DFT results

* ScCl$_{3}$O$_{6}$ (space group R32): r2SCAN meta-GGA magnetic moment 0.00 μB/formula unit
* IrPtCoRu (space group P4mm): WC (remark: another spin order may be lower) total spin moment 1.65 μB per formula unit